| compound | space group | case | theory | remark | result |
|---|---|---|---|---|---|
| AuGdO3 | Pbcm | (010) surface plane | DFT (r2SCAN) | - | surface energy σ 0.99 J m⁻² |
| Tb4Bi3 | I-43d | - | PBEsol, quasi-harmonic to first order | - | mean linear thermal expansivity at 300 K calculated with the PBEsol functional 12.9 10⁻⁶/K; DFT-PBEsol average linear TEC in the range 300–1000 K 13.3 10⁻⁶/K; average Grüneisen parameter at 300 K (PBEsol) 1.70; PBEsol thermal pressure coefficient at 300 K 2.50 MPa/K |
| Ti5WRu6 | Immm | - | DFT-PBEsol | - | K_0 248 GPa |
| NaCl-type calcium monotelluride | - | - | r²SCAN + SOC | - | thermopower of the undoped material at 900 K assuming DOS-proportional scattering -3 μV K⁻¹ |
| BrTeTl3 | C2/m | (100) in-plane biaxial strain of +3%, no out-of-plane cell relaxation | SevenNet-l3i5 (machine-learned potential) | - | lowest optical phonon frequency at Γ (imaginary shown as negative) 12.44 1/cm |
| In2S2Se | R-3m | - | r²SCAN+rVV10+SOC | - | V/N 23.3 A^3/atom |
| Co2CrO5 | C2/c | - | hybrid DFT (HSE06) | - | max abs(m) in Cr atomic spheres 1.83 μB; max abs(m) in O atomic spheres 0.14 μB |
| F10Mn2O2Rb6Zr | I4/mmm | - | PBEsol+U | - | ε_s 16.5 |
| Cs2CdI3Cl | Immm | - | r²SCAN+rVV10 | - | principal EFG component V_zz at the Cl site 12.3 ×10²¹ V/m²; EFG asymmetry (Cl) 0.11; magnitude of e²qQ/h at the Cl site 24.3 MHz; highest Cl NQR frequency 12.2 MHz |
| elemental tantalum | Im-3m | vacancy-assisted diffusion of substitutional Ge on Ta sites, bcc | DFT (r2SCAN) | - | E_m (3D) 0.94 eV; highest transition-state energy among solute hops 0.64 eV; activation energy of the diffusion coefficient 3.52 eV; energy required to form a vacancy 3.05 eV; E_b(sol–vac) (attraction positive) 0.46 eV |
| Sc3GaS | Pnma | - | DFT (r2SCAN) | - | resistivity–mean free path product along the worst axis 147 ×10⁻¹⁶ Ω m² |
| SSe3Sn5Te | I4mm | - | MACE-MPA-0 (machine-learned potential) | - | V/N 28.6 A^3/atom |
| B4BaBi2O10 | P2_1/c | Be incorporated on the B sublattice, 4e site (0.2, 0.13, 0.66) | r²SCAN with HSE06 band edges | further charges may be stable | E(0/-) - E_VBM 1.23 eV; E_CBM - E(0/-) 3.47 eV |
| Ru3W | Pmmn | (100) surface plane, Ru3W-terminated, with Ru3W beneath | DFT (r2SCAN) | - | surface energy σ 2.58 J m⁻² |
| C5H8O5 | C2 | - | r²SCAN+rVV10 | - | m_e* 9.60 m_e |
| Ag5Al2 | R-3m | (10-11) surface, 10.0 Å film | r²SCAN+D3(BJ)-ATM | doubtful: the cells may differ in a second way, such as a distortion that only some of them made, so their differences needn't come from the stated change | E_vac − E_F 4.25 eV |